Calculated properties

compound	space group	functional	magnetic moment [μB per atom]
TiVO4	C2221	HSE06	0.17